Simulation summary

RbBr6Cl in P1
functional: r²SCAN+rVV10
V/N: 36 Å³ per atom

PrSnGe in Cmcm
functional: r²SCAN+rVV10
V/N: 26 Å³ per atom